Computed values

r²SCAN gives YGeF7 in P21/c a nearest neighbours (Ge–F) of 1.79 Å and a nearest neighbours (Y–F) of 2.16 Å.

r²SCAN gives BiSn2Mg4 in P2_1/m a nearest neighbours (Mg–Sn) of 2.88 Å and a nearest neighbours (Mg–Bi) of 3.04 Å.

r²SCAN gives V2PaK3O8 in C2/m a nearest neighbours (V–O) of 1.65 Å, a nearest neighbours (Pa–O) of 2.14 Å and a nearest neighbours (K–O) of 2.56 Å.

r²SCAN predicts that Ni12CuSn3 in P4/mmm has a nearest neighbours (Ni–Cu) of 2.46 Å, a nearest neighbours (Ni–Ni) of 2.46 Å and a nearest neighbours (Ni–Sn) of 2.59 Å.

r²SCAN gives ZnNi2Y2 in Immm a nearest neighbours (Ni–Ni) of 2.46 Å, a nearest neighbours (Ni–Zn) of 2.56 Å and a nearest neighbours (Y–Ni) of 2.81 Å.

r2SCAN+rVV10 gives Ti2NbSe6 in C2/m a nearest neighbours (Ti–Se) of 2.54 Å and a nearest neighbours (Nb–Se) of 2.58 Å.

r²SCAN gives AlPtRh in Pnma a nearest neighbours (Rh–Al) of 2.52 Å and a nearest neighbours (Pt–Al) of 2.54 Å.

r²SCAN gives SrAsO3 in P1 a nearest neighbours (As–O) of 1.67 Å and a nearest neighbours (Sr–O) of 2.46 Å.

r²SCAN gives Ga4NiMg in Cmcm a nearest neighbours (Ni–Ga) of 2.38 Å, a nearest neighbours (Ga–Ga) of 2.64 Å and a nearest neighbours (Mg–Ni) of 2.74 Å.

r2SCAN+rVV10 gives CsTlPb2Br6 in R3 a nearest neighbours (Pb–Br) of 2.98 Å, a nearest neighbours (Tl–Br) of 3.38 Å and a nearest neighbours (Cs–Br) of 3.56 Å.

r²SCAN predicts that MgCaGe2 in Pnma has a nearest neighbours (Ge–Ge) of 2.53 Å, a nearest neighbours (Mg–Ge) of 2.66 Å and a nearest neighbours (Ca–Ge) of 3.11 Å.

r²SCAN gives In2Au7CaSi2 in C2/m a nearest neighbours (Au–Si) of 2.38 Å, a nearest neighbours (Au–In) of 2.66 Å and a nearest neighbours (Ca–Au) of 3.24 Å.